Crystal	Space group	Functional	Result
bytízite (Cu3SbSe3)	-	vdW-DF-cx	cell volume V 563.6 Å³; number of formula units Z 4
Sr2ZnAlGe2	P-6m2	r2SCAN	unit cell volume 150.7 Å³; number of atoms in the cell 6
Ta6OsSi2	C2/c	PBE	cell volume (36 atoms) 605.2 Å³
Al3Ga2N5	R-3m	MACE-MPA-0 (machine-learned potential)	unit cell volume (hexagonal axes) 265.8 Å³; number of formula units Z 3
CuAl2-type NiTa2	I4/mcm	PBEsol	cell volume V (Z = 4) 182.6 Å³
TaPO5	P4/nmm	WC	cell volume V (Z = 2) 165.3 Å³
wurtzite InP	P63mc	Vashishta (force field)	unit cell volume (Z = 2) 103.4 Å³
1T-VTe2	-	rev-vdW-DF2	unit-cell volume (Z = 1) 74.20 Å³; volume per atom 24.73 Å³
Zn7S4Se3	R3m	r2SCAN	unit cell volume (hexagonal axes) 876.6 Å³; number of atoms in the cell 42
BaSrBiAlO6	I-4	r2SCAN	cell volume 260.0 Å³; number of atoms in the cell 20; volume per atom 13.00 Å³
MoTi4CN4	R3m	PET-OMat-S (machine-learned potential)	volume of the unit cell (hexagonal axes) 294.5 Å³; number of atoms in the cell 30
AlZn2Y2	P4/mbm	PET-MAD-S 1.6 (machine-learned potential)	volume of the conventional unit cell (Z = 2) 216.1 Å³
LaPO	P21/m	r2SCAN	unit cell volume (12 atoms) 251.3 Å³
In3AlCd2O8	R-3m	PBE	cell volume V (hexagonal axes) 568.4 Å³; number of formula units Z 3
Ta3SrO4	C2/m	r2SCAN	unit cell volume 2310 Å³; number of formula units Z 20
CdAs2	I4122	r²SCAN+rVV10	cell volume V (Z = 4) 298.8 Å³
Na2Pt	P63/mmc	PBEsol	unit-cell volume 124.1 Å³; number of formula units Z 2
Co3VTa2	R-3m	r2SCAN	cell volume V (hexagonal axes, 18 atoms) 232.5 Å³
EuPt2As2	P4/nmm	r2SCAN	cell volume V 195.6 Å³; number of formula units Z 2; volume per atom 19.56 Å³
Ni2Ba3KSb2O12	R3m	r2SCAN	volume of the conventional unit cell (hexagonal axes) 811.8 Å³; number of formula units Z 3
Pt6Ni2GeSi3	Pm	PET-OMat-S (machine-learned potential)	volume of the unit cell (12 atoms) 175.3 Å³
LaOSe	Cmce	HSE06	volume of the conventional unit cell 500.4 Å³; number of formula units Z 8; volume per atom 20.85 Å³
Ca3GeO	Pnma	HSE06	volume of the conventional unit cell 420.6 Å³; number of atoms in the cell 20; volume per atom 21.03 Å³
Au3AsTe4	I-42m	HSE06	unit-cell volume 488.0 Å³; number of formula units Z 2; volume per atom 30.50 Å³